DFT results

| formula | space group | method | remark | result |
|---|---|---|---|---|
| LaZn2Al2 | I4/mmm | DFT (PBEsol) | - | unit-cell volume (10 atoms) 192.8 Å³ |
| ScCu$_{3}$O$_{3}$ | P2 | r2SCAN meta-GGA | - | unit-cell volume 690.5 Å³; number of formula units Z 8; volume per atom 12.33 Å³ |
| Zr$_{2}$ScN$_{2}$ | Immm | r2SCAN meta-GGA | - | unit-cell volume (Z = 2) 145.2 Å³; volume per atom 14.52 Å³ |
| VTi$_{2}$Si$_{2}$Ge | Cmmm | r2SCAN+rVV10 | - | unit-cell volume 170.3 Å³; number of atoms in the cell 12 |
| RbBrCl | I4/mmm | r2SCAN+rVV10 | - | unit-cell volume 423.8 Å³; number of formula units Z 4 |
| BiCsF$_{4}$ | C2 | DFT-LDA | doubtful | unit-cell volume 224.8 Å³; number of atoms in the cell 12 |
| scheelite-type barium molybdate | - | r2SCAN meta-GGA | - | unit-cell volume 402.2 Å³; number of formula units Z 4 |
| AlCa$_{2}$NO$_{2}$ | Cmc2$_{1}$ | PBE0 | - | unit-cell volume (24 atoms) 351.9 Å³ |
| Cu$_{2}$MgSiSe$_{4}$ | I$\bar{4}$2m | DFT (PBEsol) | - | unit-cell volume 345.9 Å³; number of atoms in the cell 16; volume per atom 21.62 Å³ |
| Sr2TeI2 | P-3m1 | r2SCAN+D3(BJ) | - | unit-cell volume (Z = 1) 211.2 Å³; volume per atom 42.23 Å³ |
| Ca2AlNS2 | Cmc21 | DFT (PBEsol) | - | unit-cell volume (24 atoms) 498.8 Å³ |
| Zr$_{3}$MgC | Pm$\bar{3}$m | WC | - | unit-cell volume 94.88 Å³; number of formula units Z 1 |
| Au$_{4}$Cs$_{6}$BrCl | I4/mmm | MACE-MPA-0 (machine-learned potential) | - | unit-cell volume 971.0 Å³; number of formula units Z 2 |
| AuPdV$_{2}$S$_{4}$ | P312 | DFT (PBEsol) | - | unit-cell volume 378.1 Å³; number of formula units Z 3 |
| ZrTi2FeNi2 | P21/m | PET-OMAD-S (machine-learned potential) | - | unit-cell volume 167.9 Å³; number of formula units Z 2; volume per atom 13.99 Å³ |
| RhSrAs | P6$_{3}$/mmc | r2SCAN meta-GGA | - | unit-cell volume (Z = 2) 138.7 Å³ |
| Ga$_{6}$Pt$_{7}$Lu$_{4}$ | Im$\bar{3}$m | r2SCAN meta-GGA | - | unit-cell volume 586.2 Å³; number of atoms in the cell 34 |
| Ca$_{2}$Ge$_{2}$F | C2/m | r2SCAN meta-GGA | - | unit-cell volume 422.2 Å³; number of atoms in the cell 20; volume per atom 21.11 Å³ |
| MgNaSb | P4/nmm | r2SCAN+rVV10 | - | unit-cell volume 162.4 Å³; number of atoms in the cell 6 |
| NbScP | Pnma | DFT-LDA | - | unit-cell volume (Z = 4) 194.9 Å³ |
| Hf3Ti2Co2Pd13 | P4/mmm | DFT (PBEsol) | - | unit-cell volume (20 atoms) 293.2 Å³ |
| HfZnN$_{2}$ | Pna2$_{1}$ | HSE06 hybrid DFT | - | unit-cell volume 215.8 Å³; number of formula units Z 4 |
| BAlN$_{2}$ | P$\bar{4}$m2 | SevenNet-0 (machine-learned potential) | - | unit-cell volume (4 atoms) 32.75 Å³; volume per atom 8.188 Å³ |
| Cr$_{9}$S$_{14}$ | P6/m | r2SCAN meta-GGA | - | unit-cell volume 554.5 Å³; number of atoms in the cell 23 |
| barium zirconium selenide | P6$_{3}$/mmc | DFT (PBEsol) | - | unit-cell volume (Z = 2) 271.5 Å³ |
| ScYSrTe$_{4}$ | P2/m | HSE06+D3 | - | unit-cell volume (Z = 1) 226.3 Å³ |
| cobalt phosphorus trisulfide | C2/m | r2SCANh | - | unit-cell volume 402.6 Å³; number of atoms in the cell 20; volume per atom 20.13 Å³ |
| LaHAt2 | P63/mmc | r2SCAN+D3(BJ) | - | unit-cell volume 254.2 Å³; number of formula units Z 2 |
| LiSiBO$_{4}$ | I$\bar{4}$ | r2SCAN meta-GGA | - | unit-cell volume (Z = 2) 131.6 Å³ |
| Pd$_{4}$PtCu$_{3}$Fe | Fmm2 | r2SCAN meta-GGA | - | unit-cell volume (Z = 4) 492.5 Å³ |
| InZr$_{4}$MgC$_{2}$ | P$\bar{6}$m2 | PET-MAD-S 1.6 (machine-learned potential) | - | unit-cell volume 150.5 Å³; number of formula units Z 1 |
| Mn7Pd9 | I4/mmm | r2SCAN meta-GGA | - | unit-cell volume 473.0 Å³; number of formula units Z 2; volume per atom 14.78 Å³ |